Calculated properties

1. CuPt$_{2}$S$_{4}$ in P2/m: r2SCAN + spin-orbit coupling (remark: The undoped crystal's own electrons and holes change the coefficient by 10 μV/K or more up to 10¹⁹ per cm³ at 600 K and up to 10²⁰ at 900 K, and the second set's often at heavier doping and lower temperature too. Those values, of which some even have their sign reversed, hang on the gap, and on giving electrons and holes the same relaxation time. r2SCAN usually makes a gap too narrow. HSE06 gives these bands a gap of 0.98 eV) intrinsic Seebeck coefficient along the least conductive principal axis at 300 K -357 μV/K, intrinsic Seebeck coefficient along the least conductive principal axis at 600 K -297 μV/K, intrinsic Seebeck coefficient along the least conductive principal axis at 900 K -277 μV/K
2. Ca$_{2}$MgBiN in P4/mmm: HSE06 + spin-orbit coupling undoped thermopower at 300 K with ∇T along a 2 μV/K, undoped thermopower at 600 K with ∇T along a -23 μV/K, undoped thermopower at 900 K with ∇T along a -46 μV/K, undoped thermopower at 300 K with ∇T along c 53 μV/K, undoped thermopower at 600 K with ∇T along c 62 μV/K, undoped thermopower at 900 K with ∇T along c 72 μV/K
3. AsSeS in P2$_{1}$: HSE06 + spin-orbit coupling intrinsic S(900 K) along the σ$_{max}$ axis 344 μV/K, intrinsic thermopower along the second most conductive direction at 900 K -437 μV/K, intrinsic Seebeck coefficient along the least conductive principal axis at 900 K -514 μV/K
4. AgTaS$_{3}$ in Cmcm: HSE06 + spin-orbit coupling intrinsic thermopower at 300 K 64 μV/K, intrinsic thermopower at 600 K 53 μV/K, intrinsic thermopower at 900 K 48 μV/K
5. AgScCr$_{2}$O$_{8}$ in I$\bar{4}$m2: r2SCAN + spin-orbit coupling (remark: The undoped crystal's own electrons and holes change the coefficient by 10 μV/K or more up to 10¹⁸ per cm³ at 600 K and up to 10¹⁹ at 900 K, and the second set's often at heavier doping and lower temperature too. Those values, of which some even have their sign reversed, hang on the gap, and on giving electrons and holes the same relaxation time. r2SCAN usually makes a gap too narrow. HSE06 gives these bands a gap of 1.73 eV) intrinsic thermopower at 600 K -367 μV/K, intrinsic thermopower at 900 K -313 μV/K
6. MgHfN$_{2}$ in R$\bar{3}$m: r2SCAN + spin-orbit coupling undoped thermopower at 900 K with ∇T along a -476 μV/K, undoped thermopower at 900 K with ∇T along c -382 μV/K
7. Cu$_{4}$TiTe$_{4}$ in I$\bar{4}$2m: HSE06 + spin-orbit coupling intrinsic thermopower at 900 K 87 μV/K
8. Ag$_{3}$InGa$_{2}$Se$_{6}$ in I$\bar{4}$: HSE06 + spin-orbit coupling undoped thermopower at 900 K with ∇T along a -538 μV/K, undoped thermopower at 900 K with ∇T along c -571 μV/K
9. BaPdAs$_{2}$ in Cmcm: HSE06 + spin-orbit coupling intrinsic thermopower at 300 K 0 μV/K, intrinsic thermopower at 600 K 2 μV/K, intrinsic thermopower at 900 K -1 μV/K
10. MgSc$_{2}$HfN$_{4}$ in P2/m: r2SCAN + spin-orbit coupling (remark: The undoped crystal's own electrons and holes change the coefficient by 10 μV/K or more up to 10¹⁸ per cm³ at 300 K, up to 10²⁰ at 600 K and up to 10²⁰ at 900 K, and the second set's often at heavier doping and lower temperature too. Those values, of which some even have their sign reversed, hang on the gap, and on giving electrons and holes the same relaxation time. r2SCAN usually makes a gap too narrow. HSE06 gives these bands a gap of 0.72 eV) intrinsic S(300 K) along the σ$_{max}$ axis -237 μV/K, intrinsic S(600 K) along the σ$_{max}$ axis -168 μV/K, intrinsic S(900 K) along the σ$_{max}$ axis -143 μV/K, intrinsic thermopower along the second most conductive direction at 300 K -253 μV/K, intrinsic thermopower along the second most conductive direction at 600 K -169 μV/K, intrinsic thermopower along the second most conductive direction at 900 K -145 μV/K
11. In$_{2}$F$_{3}$ in C2/m: r2SCAN + spin-orbit coupling intrinsic thermopower at 600 K -187 μV/K, intrinsic thermopower at 900 K -135 μV/K
12. platinum tetrafluoride (PtF$_{4}$) in Fdd2: r2SCAN + spin-orbit coupling (remark: The undoped crystal's own electrons and holes change the coefficient by 10 μV/K or more up to 10¹⁸ per cm³ at 900 K, and the second set's often at heavier doping and lower temperature too. Those values hang on the gap, and on giving electrons and holes the same relaxation time. r2SCAN usually makes a gap too narrow. HSE06 gives these bands a gap of 3.33 eV; The holes are so heavy that they may hop rather than move in bands, which the calculation assumes) undoped thermopower at 900 K with ∇T along a -465 μV/K, intrinsic b-axis thermopower at 900 K -391 μV/K, undoped thermopower at 900 K with ∇T along c -593 μV/K
13. InAsSe$_{3}$ in C2/m: r2SCAN + spin-orbit coupling (remark: The undoped crystal's own electrons and holes change the coefficient by 10 μV/K or more up to 10¹⁹ per cm³ at 600 K and up to 10²⁰ at 900 K, and the second set's often at heavier doping and lower temperature too. Those values, of which some even have their sign reversed, hang on the gap, and on giving electrons and holes the same relaxation time. r2SCAN usually makes a gap too narrow. HSE06 gives these bands a gap of 0.87 eV) intrinsic thermopower at 300 K -292 μV/K, intrinsic thermopower at 900 K -127 μV/K
14. KTlO$_{2}$ in R$\bar{3}$m: r2SCAN + spin-orbit coupling (remark: The undoped crystal's own electrons and holes change the coefficient by 10 μV/K or more up to 10¹⁸ per cm³ at 900 K, and the second set's often at heavier doping and lower temperature too. Those values hang on the gap, and on giving electrons and holes the same relaxation time. r2SCAN usually makes a gap too narrow. HSE06 gives these bands a gap of 2.04 eV) undoped thermopower at 900 K with ∇T along a -526 μV/K, undoped thermopower at 900 K with ∇T along c -642 μV/K
15. Cu2InGaS4 in I-42m: r2SCAN + spin-orbit coupling (remark: The undoped crystal's own electrons and holes change the coefficient by 10 μV/K or more up to 10¹⁸ per cm³ at 600 K and up to 10¹⁹ at 900 K, and the second set's often at heavier doping and lower temperature too. Those values, of which some even have their sign reversed, hang on the gap, and on giving electrons and holes the same relaxation time. r2SCAN usually makes a gap too narrow. HSE06 gives these bands a gap of 1.42 eV) intrinsic thermopower at 300 K -701 μV/K, intrinsic thermopower at 600 K -332 μV/K, intrinsic thermopower at 900 K -215 μV/K
16. CaAgP in P$\bar{6}$2m: r2SCAN + spin-orbit coupling (remark: The undoped crystal's own electrons and holes change the coefficient by 10 μV/K or more up to 10¹⁸ per cm³ at 300 K, up to 10¹⁹ at 600 K and up to 10¹⁹ at 900 K, and the second set's often at heavier doping and lower temperature too. Those values hang on the gap, and on giving electrons and holes the same relaxation time. r2SCAN usually makes a gap too narrow. HSE06 gives these bands a gap of 0.18 eV) undoped thermopower at 300 K with ∇T along a -13 μV/K, undoped thermopower at 600 K with ∇T along a -40 μV/K, undoped thermopower at 900 K with ∇T along a -50 μV/K, undoped thermopower at 300 K with ∇T along c 26 μV/K, undoped thermopower at 600 K with ∇T along c 45 μV/K, undoped thermopower at 900 K with ∇T along c 56 μV/K
17. pyrargyrite (silver thioantimonite): HSE06 + spin-orbit coupling undoped thermopower at 900 K with ∇T along a 159 μV/K, undoped thermopower at 900 K with ∇T along c -451 μV/K
18. Cu2MgSiSe4 in I-42m: r2SCAN + spin-orbit coupling undoped thermopower at 900 K with ∇T along a -458 μV/K, undoped thermopower at 900 K with ∇T along c -519 μV/K
19. ScInTe$_{3}$ in Cmc2$_{1}$: r2SCAN + spin-orbit coupling (remark: The undoped crystal's own electrons and holes change the coefficient by 10 μV/K or more up to 10¹⁸ per cm³ at 600 K and up to 10¹⁹ at 900 K, and the second set's often at heavier doping and lower temperature too. Those values hang on the gap, and on giving electrons and holes the same relaxation time. r2SCAN usually makes a gap too narrow. HSE06 gives these bands a gap of 0.86 eV) undoped thermopower at 300 K with ∇T along a 401 μV/K, undoped thermopower at 600 K with ∇T along a 171 μV/K, undoped thermopower at 900 K with ∇T along a 110 μV/K, intrinsic b-axis thermopower at 300 K 927 μV/K, intrinsic b-axis thermopower at 600 K 527 μV/K, intrinsic b-axis thermopower at 900 K 396 μV/K
20. bismuth-I: HSE06 + spin-orbit coupling intrinsic thermopower at 300 K -76 μV/K, intrinsic thermopower at 600 K -48 μV/K, intrinsic thermopower at 900 K -24 μV/K
21. Na2PtC2 in P-3m1: HSE06 + spin-orbit coupling undoped thermopower at 300 K with ∇T along a -1043 μV/K, undoped thermopower at 600 K with ∇T along a -594 μV/K, undoped thermopower at 900 K with ∇T along a -438 μV/K, undoped thermopower at 300 K with ∇T along c -300 μV/K, undoped thermopower at 600 K with ∇T along c -85 μV/K, undoped thermopower at 900 K with ∇T along c -29 μV/K
22. CaYCuSe$_{2}$S in Cmcm: HSE06 + spin-orbit coupling intrinsic thermopower at 900 K -298 μV/K
23. BaSrBi$_{2}$O$_{6}$ in P2$_{1}$: HSE06 + spin-orbit coupling intrinsic thermopower at 600 K -318 μV/K, intrinsic thermopower at 900 K -219 μV/K
24. CaZnAsF in P4/nmm: HSE06 + spin-orbit coupling undoped thermopower at 900 K with ∇T along a -210 μV/K, undoped thermopower at 900 K with ∇T along c -1129 μV/K
25. CaZnGe in P$\bar{6}$m2: r2SCAN + spin-orbit coupling (remark: The undoped crystal's own electrons and holes change the coefficient by 10 μV/K or more up to 10²¹ per cm³ at 300 K, up to 10²¹ at 600 K and up to 10²¹ at 900 K, and the second set's often at heavier doping and lower temperature too. Those values, of which some even have their sign reversed, hang on the overlap, and on giving electrons and holes the same relaxation time. r2SCAN can close a real gap. HSE06 gives these bands no gap) undoped thermopower at 300 K with ∇T along a -6 μV/K, undoped thermopower at 600 K with ∇T along a -1 μV/K, undoped thermopower at 900 K with ∇T along a 9 μV/K, undoped thermopower at 300 K with ∇T along c -42 μV/K, undoped thermopower at 600 K with ∇T along c -56 μV/K, undoped thermopower at 900 K with ∇T along c -53 μV/K
26. TaRhSi in Pnma: r2SCAN + spin-orbit coupling (remark: The undoped crystal's own electrons and holes change the coefficient by 10 μV/K or more up to 10²¹ per cm³ at 300 K, up to 10²¹ at 600 K and up to 10²¹ at 900 K, and the second set's often at heavier doping and lower temperature too. Those values hang on the overlap, and on giving electrons and holes the same relaxation time. HSE06 gives these bands no gap) undoped thermopower at 300 K with ∇T along c 10 μV/K, undoped thermopower at 600 K with ∇T along c 4 μV/K, undoped thermopower at 900 K with ∇T along c -5 μV/K
27. Ba3AlSb3 in Cmce: r2SCAN + spin-orbit coupling (remark: The undoped crystal's own electrons and holes change the coefficient by 10 μV/K or more up to 10¹⁸ per cm³ at 600 K and up to 10¹⁹ at 900 K, and the second set's often at heavier doping and lower temperature too. Those values hang on the gap, and on giving electrons and holes the same relaxation time. r2SCAN usually makes a gap too narrow. HSE06 gives these bands a gap of 0.80 eV) undoped thermopower at 600 K with ∇T along c -43 μV/K, undoped thermopower at 900 K with ∇T along c -95 μV/K
28. Bi4SnTe7 in P-3m1: HSE06 + spin-orbit coupling intrinsic thermopower at 300 K 74 μV/K
29. Ag$_{2}$Ga$_{2}$Se$_{3}$S in C2: HSE06 + spin-orbit coupling intrinsic thermopower at 900 K -681 μV/K
30. monoclinic Cu2SiS3 in Cc: r2SCAN + spin-orbit coupling (remark: The undoped crystal's own electrons and holes change the coefficient by 10 μV/K or more up to 10¹⁹ per cm³ at 900 K, and the second set's often at heavier doping and lower temperature too. Those values hang on the gap, and on giving electrons and holes the same relaxation time. r2SCAN usually makes a gap too narrow. HSE06 gives these bands a gap of 1.75 eV) intrinsic S(600 K) along the σ$_{max}$ axis -431 μV/K, intrinsic S(900 K) along the σ$_{max}$ axis -412 μV/K, intrinsic thermopower along the second most conductive direction at 600 K -257 μV/K, intrinsic thermopower along the second most conductive direction at 900 K -64 μV/K, intrinsic Seebeck coefficient along the least conductive principal axis at 600 K 487 μV/K, intrinsic Seebeck coefficient along the least conductive principal axis at 900 K 427 μV/K
31. Ag$_{5}$BiSe$_{4}$ in Immm: r2SCAN + spin-orbit coupling (remark: The undoped crystal's own electrons and holes change the coefficient by 10 μV/K or more up to 10¹⁹ per cm³ at 300 K, up to 10²⁰ at 600 K and up to 10²⁰ at 900 K, and the second set's often at heavier doping and lower temperature too. Those values, of which some even have their sign reversed, hang on the gap, and on giving electrons and holes the same relaxation time. r2SCAN usually makes a gap too narrow. HSE06 gives these bands a gap of 0.43 eV) undoped thermopower at 300 K with ∇T along c 308 μV/K, undoped thermopower at 600 K with ∇T along c -37 μV/K, undoped thermopower at 900 K with ∇T along c -113 μV/K
32. Al$_{2}$SbP in P$\bar{4}$m2: HSE06 + spin-orbit coupling undoped thermopower at 600 K with ∇T along a -69 μV/K, undoped thermopower at 900 K with ∇T along a -37 μV/K, undoped thermopower at 600 K with ∇T along c -455 μV/K, undoped thermopower at 900 K with ∇T along c -331 μV/K